{"compound": "CoPd2H2", "space_group": "R-3m", "method": "r2SCAN meta-GGA", "cell volume V (hexagonal axes) [Å³]": 138.2, "number of atoms in the cell": 15, "volume per atom [Å³]": 9.210}
{"compound": "RbCuFeTe2", "space_group": "I-4m2", "method": "MACE-MPA-0 (machine-learned potential)", "remark": "not the ground state", "volume of the conventional unit cell [Å³]": 284.2, "number of formula units Z": 2}
{"compound": "Ru4PtGa5", "space_group": "P4/mmm", "method": "DFT (PBEsol)", "unit cell volume (Z = 1) [Å³]": 135.8}
{"compound": "Sc4O", "space_group": "Cmce", "method": "r²SCAN+rVV10", "cell volume V [Å³]": 383.8, "number of formula units Z": 4}
{"compound": "TaMo7", "space_group": "Immm", "method": "r2SCAN meta-GGA", "conventional cell volume [Å³]": 254.4, "number of formula units Z": 2}
{"compound": "TlPbPS4", "space_group": "Pnma", "method": "r²SCAN+rVV10", "unit-cell volume (28 atoms) [Å³]": 699.2, "volume per atom [Å³]": 24.97}
{"compound": "AlN", "space_group": "Fm-3m", "method": "SevenNet-0+D3(BJ) (machine-learned potential)", "volume of the conventional unit cell (8 atoms) [Å³]": 65.38}
{"compound": "TaC2", "space_group": "P6/mmm", "method": "DFT (PBEsol)", "unit cell volume [Å³]": 26.69, "number of formula units Z": 1}
{"compound": "Ga10ON8", "space_group": "P3m1", "method": "r2SCAN meta-GGA", "volume of the unit cell [Å³]": 229.3, "number of formula units Z": 1, "volume per atom [Å³]": 12.07}
{"compound": "Nb6Zn2Mg3In", "space_group": "I4mm", "method": "DFT (PBEsol)", "cell volume V (Z = 2) [Å³]": 420.1}
{"compound": "B6P", "space_group": "R-3m", "method": "r2SCAN meta-GGA", "volume of the unit cell (hexagonal axes) [Å³]": 366.0, "number of formula units Z": 6}
{"compound": "wurtzite BeTe", "method": "vdW-DF-C09", "volume of the conventional unit cell (4 atoms) [Å³]": 89.40}